Computed values

ZrFeZn4 (space group F-43m), neutral Zr vacancy, 24-atom cell by B3LYP (remark: doubtful: the moment doesn't fit the electron count, so bands are partly filled on this k-mesh) => theoretical gap between filled and empty levels 0.000 eV, net spin moment of the cell 6.491 μB, largest spin moment on one atom 2.813 μB
Zn2TiO4 (space group P4322), Fe substituting for Zn (4-fold site), 1 in 8 by r²SCAN => theoretical gap between filled and empty levels 0.238 eV
AgIn₄AlTe₈ (space group P4̄2m), Bi-on-Te substitution (next to 1 Ag and 2 In), on 1 of 16 sublattice sites by PBEsol => theoretical gap between filled and empty levels 0.000 eV
Cd₅ZnSe₂Te₄ (space group P3m1), As-on-Te substitution (site 2 of 4), on 1 of 16 sublattice sites by r²SCAN0 => theoretical gap between filled and empty levels 0.000 eV
In5Ga3Te2Se6 (space group P1), Pb substituting for In (site 1 of 5), 1 in 10 by rVV10 => theoretical gap between filled and empty levels 0.000 eV
Pb₇SSe₄Te₂ (space group Fmm2), In-on-Pb substitution (site 3 of 7), on 1 of 14 sublattice sites by TASK => theoretical gap between filled and empty levels 0.000 eV
orthorhombic vanadia (space group Pmmn), Au-on-vanadium substitution, on 1 of 8 sublattice sites by HSE06 => theoretical gap between filled and empty levels 0.972 eV, net spin moment of the cell 2 μB, largest spin moment on one atom 1.068 μB
SrLa₂SnO₆ (space group R3), Ce-on-La substitution (site 2 of 2), on 1 of 8 sublattice sites by HSE06 => theoretical gap between filled and empty levels 2.653 eV, net spin moment of the cell 1 μB, largest spin moment on one atom 0.976 μB
Al4CO4 (space group Cmc21), Re substituting for Al (site 3 of 3), 1 in 16 by PBEsol => theoretical gap between filled and empty levels 0.386 eV
Ge₇Si (space group Pm) by SG4 => theoretical gap between filled and empty levels 0.017 eV
WMo₂Cr (space group F4̄3m), Sb-on-Cr substitution, on 1 of 8 sublattice sites by r²SCAN => theoretical gap between filled and empty levels 0.000 eV
L12 Pd₃Sn (space group Pm3̄m), Bi-on-Pd substitution, on 1 of 24 sublattice sites by vdW-DF2 => theoretical gap between filled and empty levels 0.000 eV